{"formula": "thorium titanate", "sg": "No. 12", "xc": "r2SCAN+rVV10", "magnetic moment per atom [μB per atom]": 0.00}
{"formula": "PbMn2O4", "sg": "Ama2", "xc": "r2SCAN+U+rVV10", "magnetic moment per atom [μB per atom]": 0.00}
{"formula": "barium hexafluorostannate", "sg": "No. 148", "xc": "r2SCAN+rVV10", "magnetic moment per atom [μB per atom]": 0.00}
{"formula": "intermetallic Mg2FeCo3", "sg": "No. 194", "xc": "PBE", "magnetic moment per atom [μB per atom]": 1.04}